Calculated properties

4H-SiC–amorphous In0.5Y0.5O0.91N0.39 interface by DFT (r2SCAN) (remark: a learned potential made the glass) → ρ (insulator) 5.66 g/cc, relative permittivity of the insulating film at optical frequencies 4.91
amorphous La0.9Ca0.1O1.45 on 4H-SiC by DFT (r2SCAN) (remark: a learned potential made the glass) → ρ (insulator) 5.60 g/cc, relative permittivity of the insulating film at optical frequencies 4.00
GaN–amorphous ZrxHf1−xO2 (x = 0.9) interface by DFT (r2SCAN) (remark: a learned potential made the glass) → ρ (insulator) 5.627 g/cc, relative permittivity of the insulating film at optical frequencies 4.476
4H-SiC–amorphous Ca0.6Si0.4O1.2N0.13 interface by DFT (r2SCAN) (remark: a learned potential made the glass) → ρ (insulator) 2.716 g/cc, relative permittivity of the insulating film at optical frequencies 2.788
InAs–amorphous Mg0.8Sc0.2O0.94N0.1 interface by DFT (r2SCAN) (remark: a learned potential made the glass; this method failed its lab check) → ρ (insulator) 3.054 g/cc, relative permittivity of the insulating film at optical frequencies 3.389